Computed values

a-WO3, interstitial Na atom, site average, Fermi energy at the valence-band edge, relative to body-centred cubic sodium / r2SCAN meta-GGA (remark: the same calculation in HSE06 failed its lab check; a learned potential made the glass) / ΔEf (charge state +1): -5.57 eV / ΔEf (charge state 0): -3.03 eV
a-Sc2O3, interstitial Al atom, Δμ_Al = 0 (fcc Al), εF = ε_VBM, site-averaged / r2SCAN meta-GGA (remark: the same calculation in HSE06 failed its lab check; a learned potential made the glass) / ΔEf (charge state +3): -9.44 eV / ΔEf (charge state +2): -5.68 eV / ΔEf (charge state +1): -2.41 eV
a-Al3NO3, C substituting for N, site average, EF − EV = 0, references: C (graphite), N2 (molecule) / r2SCAN meta-GGA (remark: the same calculation in HSE06 failed its lab check in oxides; a learned potential made the glass) / ΔEf (charge state +2): 3.02 eV / ΔEf (charge state +1): 3.52 eV / ΔEf (charge state 0): 4.47 eV / ΔEf (charge state -1): 6.02 eV
a-SiO2, Gd substituting for Si, averaged over sites, EF − Ev = 0, reservoirs hcp Gd and elemental Si / r2SCAN meta-GGA (remark: the same calculation in HSE06 failed its lab check; a learned potential made the glass) / ΔEf (charge state 0): 2.04 eV / ΔEf (charge state -1): 3.36 eV
table salt (NaCl), neutral Cl-site vacancy, neutral, unpaired electrons: 1 / r2SCAN meta-GGA (remark: this method missed its lab check) / formation energy relative to ½ Cl2(g): 4.97 eV
a-GeO2, H substituting for O, mean of the individual site values, EF at the valence band top, Δμ = 0 relative to the H2 and O2 molecules / HSE06 hybrid DFT (remark: this method failed its lab check; a learned potential made the glass) / ΔEf (charge state +1): 0.11 eV / ΔEf (charge state 0): 3.91 eV / ΔEf (charge state -1): 7.80 eV
amorphous SrTiO3, interstitial H, mean over sites, Fermi level at the valence band's top, against H2 molecules / HSE06 hybrid DFT (remark: this method failed its lab check; a learned potential made the glass) / ΔEf (charge state +1): -3.42 eV / ΔEf (charge state -1): 4.30 eV
a-InGaZnO4, Re substituting for Ga, averaged over sites, EF = E_VBM, μ_Re from hcp Re and μ_Ga from α-Ga / r2SCAN meta-GGA (remark: the same calculation in HSE06 failed its lab check; a learned potential made the glass) / ΔEf (charge state +3): -1.33 eV / ΔEf (charge state +2): -0.28 eV / ΔEf (charge state +1): 1.46 eV / ΔEf (charge state 0): 3.81 eV
amorphous In2O3, Nb on In's site, mean over sites, Fermi level at the valence band's top, against bcc Nb and tetragonal In / r2SCAN meta-GGA (remark: the same calculation in HSE06 failed its lab check; a learned potential made the glass) / ΔEf (charge state +2): -6.50 eV
a-Si4N2O5, native N interstitial, site-averaged, electron reservoir at the VBM and atomic reservoir of N2 molecules / HSE06 hybrid DFT (remark: this method failed its lab check in oxides; a learned potential made the glass; HSE06 spreads holes too much in silica) / ΔEf (charge state +1): 1.37 eV / ΔEf (charge state 0): 2.64 eV / ΔEf (charge state -1): 5.56 eV / ΔEf (charge state -2): 9.31 eV
a-La2Si2O7, interstitial H atom, site-averaged, electron reservoir at the VBM and atomic reservoir of H2 molecules / HSE06 hybrid DFT (remark: this method failed its lab check; a learned potential made the glass) / ΔEf (charge state +1): -3.27 eV / ΔEf (charge state 0): 1.84 eV / ΔEf (charge state -1): 4.28 eV
a-Ga2O3, interstitial H atom, site-averaged, electron reservoir at the VBM and atomic reservoir of H2 molecules / HSE06 hybrid DFT (remark: this method failed its lab check; a learned potential made the glass) / ΔEf (charge state +1): -3.37 eV / ΔEf (charge state -1): 4.38 eV